## SnIn6Ag [P4/mmm]
r2SCAN meta-GGA results
unit-cell volume: 199.4 Å³
number of atoms in the cell: 8

## Zr2O [P-3m1]
AM05 results
unit cell volume (3 atoms): 47.15 Å³